DFT results

DFT (r2SCAN) gives In2Ti2O7 (C2/m) (gap: HSE06, wavelength: 589, thickness: 500) a computed Kane energy of the transition across the least direct gap of 0.51 eV.

DFT (r2SCAN) gives rhombohedral barium tantalum oxide Ba3Ta2O8 (R-3m) (gap: HSE06, wavelength: 420, thickness: 500) a computed Kane energy of the transition across the least direct gap of 0.00 eV.